compound	space group	functional	remark	result
C6H7NO3S	P21/c	r2SCAN+rVV10	-	calculated band gap 4.34 eV
tetragonal NaHg2InS4	I-42m	r2SCAN+rVV10	-	energy above the convex hull 71 meV per atom; cohesive energy of the solid 2.81 eV per atom; density ρ 5.35 g/cc; ΔHf (incl. SOC) -0.615 eV per atom
hexagonal Y3Co8Sn4	P6_3mc	r²SCAN	metallic, and in good metals electrons carry most of the heat	B/G 2.30; longitudinal sound velocity vL 4.73 km/s; shear-wave speed cs 2.48 km/s; Debye-averaged speed of sound 2.77 km/s; θ_Debye 321 K; minimum lattice thermal conductivity κ_min 0.81 W/(m K)
tetragonal Ti5Co4Au	P4/mmm	r²SCAN	-	modulus of rigidity 72.2 GPa; Young's modulus 188 GPa; lateral contraction ratio ν 0.30; density ρ 7.94 g/cc; bulk modulus −V(∂P/∂V) 157 GPa; universal elastic anisotropy index 0.17